Computed values

lithium hexathiohypodiphosphate (Li₄P₂S₆) (space group P3̄m1, No. 164), point defect V_Li, 6h site at (0.33, 0, 0.5) by r2SCAN with HSE06 band edges (remark: further charges may be stable) => full width at half maximum of the emission band at 300 K for electron capture at charge 0 0.43 eV
ZnAlPSe (space group R3m), Fe on Zn's site by r2SCAN with HSE06 band edges (remark: further charges may be stable) => full width at half maximum of the emission band at 300 K for electron capture at charge +1 0.24 eV
Cs5Nb2S4Cl9 (space group Immm), Se on Cl's site, site 8l at 0 0.25 0.13 by r2SCAN+rVV10 with HSE06 band edges (remark: further charges may be stable) => full width at half maximum of the emission band at 300 K for electron capture at charge 0 0.40 eV
monoclinic AlNbO4 (space group C2/m), W on Nb's site by r2SCAN with HSE06 band edges (remark: further charges may be stable) => full width at half maximum of the emission band at 300 K for hole capture at charge 0 0.68 eV
Mg₆TiO₈ (space group Fm3̄m, No. 225), point defect Cl_O, 24e site (0.23, 0, 0) by r2SCAN with HSE06 band edges => full width at half maximum of the emission band at 300 K for hole capture at charge 0 0.75 eV
CdBeTe2 (space group I-42d), Co on Cd's site by r2SCAN+rVV10 with HSE06 band edges => full width at half maximum of the emission band at 300 K for hole capture at charge -1 0.24 eV
La₃YO₆ (space group R3̄, No. 148), point defect Mg_La by r2SCAN with HSE06 band edges => full width at half maximum of the emission band at 300 K for electron capture at charge 0 0.71 eV
SbOF₃ (space group P1̄, No. 2), point defect V_F, on the 2i (0.4, 0.13, 0.27) site by r2SCAN+rVV10 with HSE06 band edges => full width at half maximum of the emission band at 300 K for hole capture at charge 0 0.79 eV
ordered CuAlSe₀.₅S₁.₅ (space group C2, No. 5), point defect N_Se by r2SCAN with HSE06 band edges (remark: further charges may be stable) => full width at half maximum of the emission band at 300 K for electron capture at charge 0 0.26 eV
BaPd(SO₄)₂ (space group C2/m, No. 12), point defect Hᵢ by r2SCAN with HSE06 band edges => full width at half maximum of the emission band at 300 K for hole capture at charge 0 0.70 eV
PdGeO₄ (space group C2/m, No. 12), point defect Geᵢ by r2SCAN+rVV10 with HSE06 band edges (remark: further charges may be stable) => full width at half maximum of the emission band at 300 K for hole capture at charge +3 0.45 eV
orthorhombic perovskite bismuth indate (space group Pna2₁, No. 33), point defect In_Bi by r2SCAN with HSE06 band edges (remark: further charges may be stable) => full width at half maximum of the emission band at 300 K for hole capture at charge -2 0.60 eV
K₆Na₃GaSb₄ (space group P6₃/mmc, No. 194), point defect V_Sb, position 2a, x/a = 0, y/b = 0, z/c = 0 by r2SCAN+rVV10 with HSE06 band edges (remark: further charges may be stable) => full width at half maximum of the emission band at 300 K for hole capture at charge +1 0.24 eV
Ba₄B₂ON₄ (space group Cmce, No. 64), point defect K_Ba, 8f (0, 0.19, 0.31) by r2SCAN with HSE06 band edges (remark: further charges may be stable) => full width at half maximum of the emission band at 300 K for electron capture at charge 0 0.45 eV
2H-MoSe2 (space group P63/mmc), interstitial H by r2SCAN+rVV10 with HSE06 band edges (remark: The perfect crystal gains by a distortion that a defect or a carrier set off in another calculation, so it is probably unstable at 0 K, and these numbers are for the undistorted form) => full width at half maximum of the emission band at 300 K for hole capture at charge 0 0.21 eV
α-PbO2-type titanium dioxide, point defect Ga_Ti by r2SCAN with HSE06 band edges => full width at half maximum of the emission band at 300 K for electron capture at charge 0 0.64 eV